Simulation summary

CrB-type CaSi
functional: GGA-PBEsol
maximum first-shell Ca–neighbour separation r_max: 3.863 angstrom